DFT results

| Compound | Symmetry | System | Functional | Remark | Result |
|---|---|---|---|---|---|
| Ag₂BaO₂ | I4₁/amd | native Ba interstitial | r2SCAN with HSE06 band edges | further charges may be stable | trap level E_t − E_v (+2/+1) 2.48 eV; trap depth E_c − E_t (+2/+1) 0.58 eV |
| TeSeO4 | Cc | Nb on Te's site | DD-RSH-CAM | - | trap level E_t − E_v (+1/0) 3.16 eV; trap depth E_c − E_t (+1/0) 2.08 eV; trap level E_t − E_v (0/−3) 3.54 eV; trap depth E_c − E_t (0/−3) 1.70 eV |